Computed values

Formula & Space group & Functional & Remark & Total magnetic moment [μB per formula unit] \\
\hline
monoclinic Hg$_7$Cd$_{24}$NbTe$_{32}$ & Cm & r2SCAN+rVV10 & the magnetic order is undecided & 2.96 \\
rhombohedral Ba$_3$Cr$_2$O$_8$ & R$\bar{3}$m & MS-PBEl & other calculations of this phase find no net moment & 2.00 \\
orthorhombic ReNi$_2$ & Immm & r2SCAN meta-GGA & - & 0.00 \\
Rb2MnPbS4 & I-42m & DFT (PBEsol) & not the ground state; doubtful: it relaxed to a cell whose proportions differ from the given one's by over 8% & 0.00 \\
orthorhombic Co$_2$InAg$_3$Cu$_4$ & Amm2 & mTASK & another spin order may be lower & 3.95 \\
HfTaNb2Ni4Si8 & I4mm & r2SCAN meta-GGA & another spin order may be lower & 2.35 \\
tetragonal CrAu$_2$ & I4/mmm & DFT (PBEsol) & - & 0.00 \\
triclinic InTiSn$_2$Cl$_8$ & P$\bar{1}$ & r2SCAN+U+rVV10 & - & 1.00 \\
Ni6FeMgH2 & Fm-3m & r2SCAN meta-GGA & - & 5.59 \\
Ca7MgPt24O48 & Cmmm & r2SCAN meta-GGA & - & 0.00 \\
tetragonal PdAg$_5$CdIn & P4/mmm & r2SCAN meta-GGA & - & 0.00 \\
orthorhombic YFe$_4$Si$_2$ & Pnnm & DFT (PBE) & - & 0.00 \\
RbPt2 & Fd-3m & DFT (PBE) & - & 0.00 \\
tetragonal Ta$_2$Cr & I4/mmm & DFT-LDA & - & 0.00 \\
monoclinic Fe$_2$Ta$_2$TeSe$_5$ & Pm & rVV10 & not the ground state & 3.40 \\
CuIn3Se5 & Fdd2 & r2SCAN meta-GGA & - & 0.00 \\